Computed values

With DFT-r2SCAN, we obtain for Ta5AuS (No. 216) a bare plasma frequency ωpl of 1.78 eV, a Fermi velocity vF (rms) of 2.08 ×10⁵ m/s and a bulk resistivity × electron mean free path of 34.9 ×10⁻¹⁶ Ω m².
Calculations on V3Fe (No. 223) with DFT-r2SCAN yield a bare plasma frequency ωpl of 2.60 eV, a Fermi velocity vF (rms) of 1.84 ×10⁵ m/s and a bulk resistivity × electron mean free path of 14.5 ×10⁻¹⁶ Ω m².
With DFT-r2SCAN, we obtain for CoNi5Ir6 (Immm) a bare plasma frequency ωpl of 5.08 eV, a Fermi velocity vF (rms) of 4.00 ×10⁵ m/s, a bulk resistivity × electron mean free path of 8.33 ×10⁻¹⁶ Ω m², a lowest plasma frequency ωp of 4.25 eV, a largest principal value of ωp of 5.57 eV and an electrical resistivity times electron mean free path (ρ·λ) for transport along the best axis of 7.06 ×10⁻¹⁶ Ω m².
Calculations on Pd8GaTe2 (Immm) with DFT-r2SCAN yield a bare plasma frequency ωpl of 3.12 eV, a Fermi velocity vF (rms) of 3.60 ×10⁵ m/s, a bulk resistivity × electron mean free path of 20.9 ×10⁻¹⁶ Ω m², a lowest plasma frequency ωp of 2.72 eV, a largest principal value of ωp of 3.76 eV and an electrical resistivity times electron mean free path (ρ·λ) for transport along the best axis of 16.4 ×10⁻¹⁶ Ω m².